Calculated properties

Y6InSe5 (C2/m) | r2SCAN+rVV10 | real permittivity ε′ at 633 nm 0.50 | ε_2 at 633 nm 9.7
Y6Au5Zn (Cmmm) | DFT-r2SCAN | real permittivity ε′ at 633 nm -2.5 | ε_2 at 633 nm 8.1
Ba2IrN2 (#139) | DFT-r2SCAN | real permittivity ε′ at 633 nm 6.2 | ε_2 at 633 nm 2.1
Y2Pd3Ga5 (#72) | DFT-r2SCAN | real permittivity ε′ at 633 nm -4.3 | ε_2 at 633 nm 15
MnCuZn4 (#123) | DFT-r2SCAN | real permittivity ε′ at 633 nm -7.4 | ε_2 at 633 nm 18
CaIrZnGe2 (#119) | DFT-r2SCAN | real permittivity ε′ at 633 nm 1.7 | ε_2 at 633 nm 9.4
LaMg4Zn (#189) | DFT-r2SCAN | real permittivity ε′ at 633 nm -13 | ε_2 at 633 nm 21
La6As3P2Te (C2/m) | r2SCAN+rVV10 | real permittivity ε′ at 633 nm 9.5 | ε_2 at 633 nm 7.6